Calculated properties

Q: What does HSE06 give for Sc2Ba2O5 [#55]?
A: The HSE06 conduction-band complexity factor is 1, the minimum eigenvalue of the electron effective mass tensor at the HSE06 level is 0.71 m_0, the me* (HSE06, heaviest direction) is 1.98 m_0, the min[E_CB2(k) − E_CB1(k)] for k near the CBM (HSE06) is 0.06 eV, the assured n-type complexity factor calculated with the HSE06 hybrid functional is 1 and the assured m*_DOS,e (HSE06) is 1.11 m_0.

Q: What does HSE06 give for Ba2OTe [#129]?
A: The HSE06 conduction-band complexity factor is 1.2, the minimum eigenvalue of the electron effective mass tensor at the HSE06 level is 0.30 m_0, the me* (HSE06, heaviest direction) is 0.96 m_0, the min[E_CB2(k) − E_CB1(k)] for k near the CBM (HSE06) is 0.80 eV, the assured n-type complexity factor calculated with the HSE06 hybrid functional is 1.2 and the assured m*_DOS,e (HSE06) is 0.43 m_0.

Q: What does HSE06 give for GeSiAs [#166]?
A: The HSE06 conduction-band complexity factor is 7.2, the minimum eigenvalue of the electron effective mass tensor at the HSE06 level is 0.25 m_0, the me* (HSE06, heaviest direction) is 0.46 m_0, the min[E_CB2(k) − E_CB1(k)] for k near the CBM (HSE06) is 0.20 eV, the assured n-type complexity factor calculated with the HSE06 hybrid functional is 7.2 and the assured m*_DOS,e (HSE06) is 1.10 m_0.